Computed values

ScFe4Si2 [Pnnm, No. 58], (110) surface plane, Si-terminated, with 2 Sc beneath; r2SCAN; work function φ: 3.69 eV
antiperovskite Y3InC; r2SCAN; Y root mean square displacement (1D RMSD) at 298 K: 0.084 Å; In root mean square displacement (1D RMSD) at 298 K: 0.090 Å; C root mean square displacement (1D RMSD) at 298 K: 0.074 Å
U2Co3BeSi4 [P-4m2, No. 115]; r2SCAN; silicon 3p occupation number per atom: 2.7; normalized first moment of the occupied Si 3p projected density of states about EF: -3.60 eV
spinel CdSc2S4, at 300 K; r2SCAN; phonon thermal conductivity: 6.8 W/mK; κ_lat without phonon-isotope scattering: 6.8 W/mK; phonon thermal conductivity for a grain size of 100 nm: 3.5 W/mK; lattice thermal diffusivity (D_lat): 4.0 mm²/s; CV per unit volume: 1.68 MJ/(m³ K); heat-capacity-weighted mean anharmonic linewidth relative to frequency (%): 1.5
stannite-type Cu2ZnGeS4, point defect N(S), in the growth that favours it most; r2SCAN with HSE06 band edges; energy of defect formation with the Fermi level at the gap centre: 2.33 eV
EuCd2As2 [P-3m1]; r2SCAN+rVV10; absorptance averaged over the solar spectrum in the opaque limit: 64 %; luminous transmittance of a 10 nm thick film: 42 %; width of the photon-energy range with hyperbolic dispersion: 0.00 eV; mean interband ε″ (800–2500 nm): 6.9
GaRhO3 [R-3, No. 148], at 600 K; r2SCAN; 50% quantile of the κL-weighted phonon frequency distribution: 82 1/cm; 90% quantile of the κL-weighted phonon frequency distribution: 202 1/cm
CuZn4Ga [I4/mcm, No. 140]; r2SCAN; reflectivity at 450 nm: 76 %; reflectivity at 550 nm: 75 %; reflectivity at 633 nm: 77 %; reflectivity at 650 nm: 77 %
FeCo5Ge2 [I4/mmm, No. 139]; MACE-MPA-0 (machine-learned potential); Voigt–Reuss–Hill shear modulus: 59.93 GPa; Young's modulus (Voigt–Reuss–Hill average): 163.1 GPa; largest normal-mode wavenumber at the simulation cell's Brillouin-zone center: 262.3 1/cm; ν_VRH: 0.360; isotropic aggregate VP: 5.543 km s⁻¹; isotropic aggregate VS: 2.590 km s⁻¹
C5H7BrO2 [P2_12_12_1, No. 19]; r2SCAN+rVV10; electron DOS effective mass: 7.2 m₀; effective density of states at the conduction band edge at 300 K: 4.8e+20 per cm³; energy of the next conduction band above the lowest one: 0.00 eV; effective mass of a hole (m*h): 4.9 m₀; m*_DOS,h: 6.8 m₀; Nv at 300 K: 4.5e+20 per cm³
Ni12SnSb3 [P4/mmm]; r2SCAN; ρ × λ (worst axis): 19.8 ×10⁻¹⁶ Ω m²
Mn2Rh9Ir [P4/mmm, No. 123]; r2SCAN; N(EF) including spin-orbit coupling: 0.99 per eV per atom; atomization energy per atom with SOC: 5.17 eV atom⁻¹
VCr2Mn [Immm, No. 71]; r2SCAN; density of states at the Fermi energy: 0.17 per eV per atom
Ag3SiF7 [Cm, No. 8]; PBEsol; θD from elastic constants: 184.2 K
Ti6InSb [Amm2, No. 38]; r2SCAN; Ti 3d partial density of states at the Fermi level per eV per Ti atom: 0.70; In 5s partial density of states at the Fermi level per eV per In atom: 0.005; In 5p partial density of states at the Fermi level per eV per In atom: 0.13; Sb 5s partial density of states at the Fermi level per eV per Sb atom: 0.005; Sb 5p partial density of states at the Fermi level per eV per Sb atom: 0.059
VPdAu [C2/c, No. 15]; r2SCAN; atomic volume: 15.4 Å3/atom
CaScBi [P4/nmm, No. 129]; r2SCAN; maximum magnetic moment on an individual atom: 0.67 μ_B; magnetisation μ0M: 0.00 T; absolute value of the spin polarization at EF: 0.00 %; energy advantage of parallel spin alignment over the best alternative arrangement: -5 meV per magnetic atom
Cu2IrIn [P4/mmm, No. 123]; r2SCAN; smallest copper–copper separation d_min: 2.72 Å; minimum iridium–indium bond distance d_min: 2.72 Å
TaOs3 [Pm-3m, No. 221]; PBEsol; DOS near EF (about ±0.2 eV): 1.000 states/eV per atom; ⟨vF⟩: 4.887 10⁵ m/s; direction-averaged Drude plasma frequency: 7.879 eV; orientationally averaged ρλ figure of merit: 5.195 10⁻¹⁶ Ω m²
ZnBe3Se4 [P-43m, No. 215], point defect Li(Zn); r2SCAN with HSE06 band edges (remark: further charges may be stable); zero-phonon line for electron capture in charge state 0: 3.35 eV; relaxation energy for electron capture in charge state 0: 0.44 eV; mean energy of the phonons coupled to electron capture by a center of charge 0: 49 meV; lower-bound Huang-Rhys factor for capture of an electron by the defect with charge 0: 9.0; classical electron capture barrier for charge state 0: 4.79 eV; emission peak energy for radiative electron capture in charge state 0: 2.91 eV
Fe3CoNi12 [P4/mmm, No. 123]; PBEsol (remark: without LO-TO splitting); top zone-centre optical mode: 289 1/cm
Na2Co(AsO4)(CO3) [P2_1/m, No. 11]; r2SCAN+U; effective electron mass in the b direction: 0.41 m₀; effective mass of electrons at an angle of 21° to [101]: 16 m₀; effective mass of electrons at an angle of 9° to [10−1]: 22 m₀
Tl2AgPdCl6 [I4/m, No. 87]; r2SCAN+rVV10; E_form: -0.94 eV atom⁻¹
AlWO4 [Cmmm, No. 65]; r2SCAN+U; percentage lattice strain Δa/a at 1% volume dilatation: 0.29; Δb/b (%) per 1% ΔV/V: 0.29; per cent change in c-axis length for a unit-cell volume change of 1 per cent: 0.42